## Fe$_{2}$O$_{2}$(TeO$_{3}$) [P2$_{1}$/c, #14]
r²SCAN+U results
shear modulus: 57.9 GPa
Young's modulus: 146 GPa
Poisson ratio: 0.26
density: 5.25 g/cm³
hydrostatic bulk modulus: 102 GPa
universal anisotropy index: 0.26

## VInSn$_{4}$ [P4/mcc, #124]
r2SCAN results
shear modulus: 23.6 GPa
Young's modulus: 60.7 GPa
Poisson ratio: 0.29
density: 7.29 g/cm³
hydrostatic bulk modulus: 47.3 GPa

## hexagonal zirconium monoxide
r2SCAN results
shear modulus: 127 GPa
Young's modulus: 317 GPa
Poisson ratio: 0.25
density: 6.92 g/cm³
hydrostatic bulk modulus: 210 GPa
universal anisotropy index: 0.05

## YBi$_{3}$O$_{6}$ [Ia$\bar{3}$, #206]
r2SCAN results
shear modulus: 15 GPa
Young's modulus: 45 GPa

## Sr$_{5}$TaN$_{4}$F$_{2}$ [Amm2, #38]
r2SCAN results
shear modulus: 29.4 GPa
Young's modulus: 77.1 GPa
Poisson ratio: 0.31
density: 5.23 g/cm³
hydrostatic bulk modulus: 66.9 GPa
universal anisotropy index: 0.55

## Ni$_{2}$Pd$_{9}$AlTe$_{2}$ [P4/mmm, #123]
r2SCAN results
shear modulus: 46 GPa
Young's modulus: 126 GPa

## NiBe$_{2}$B [Pnma, #62]
r2SCAN results
shear modulus: 102 GPa
Young's modulus: 259 GPa

## K$_{4}$TeO$_{5}$ [P$\bar{1}$, #2]
r2SCAN results
shear modulus: 25 GPa
Young's modulus: 63 GPa

## LaSnTe [P4/nmm]
r²SCAN+rVV10 results
shear modulus: 28 GPa
Young's modulus: 71 GPa

## Pd$_{3}$Pt$_{4}$Sb [I4/mmm, #139]
r2SCAN results
shear modulus: 41.2 GPa
Young's modulus: 116 GPa
Poisson ratio: 0.41
density: 16.1 g/cm³
hydrostatic bulk modulus: 210 GPa
universal anisotropy index: 1.5

## Y$_{4}$IrGa$_{12}$ [Im$\bar{3}$m, #229]
r2SCAN results
shear modulus: 60.2 GPa
Young's modulus: 148 GPa
Poisson ratio: 0.23
density: 7.33 g/cm³
hydrostatic bulk modulus: 91.0 GPa
universal anisotropy index: 0.00

## La$_{5}$Pt$_{3}$Cu$_{2}$Al$_{15}$ [I4mm, #107]
r2SCAN results
shear modulus: 51.7 GPa
Young's modulus: 131 GPa
Poisson ratio: 0.26
density: 5.99 g/cm³
hydrostatic bulk modulus: 92.1 GPa
universal anisotropy index: 0.14

## V$_{8}$Au [I4/mmm, #139]
r2SCAN results
shear modulus: 65.3 GPa
Young's modulus: 177 GPa
Poisson ratio: 0.35
density: 8.17 g/cm³
hydrostatic bulk modulus: 198 GPa
universal anisotropy index: 0.00

## La2ZnO4 [Pnma]
r2SCAN results
shear modulus: 39 GPa
Young's modulus: 103 GPa

## La5C2Cl9 [P-1]
r2SCAN results
shear modulus: 17.8 GPa
Young's modulus: 46.2 GPa
Poisson ratio: 0.30
density: 4.31 g/cm³
hydrostatic bulk modulus: 35.9 GPa
universal anisotropy index: 0.73

## In$_{2}$GaAs$_{3}$ [I$\bar{4}$m2, #119]
r²SCAN+rVV10 results
shear modulus: 33 GPa
Young's modulus: 85 GPa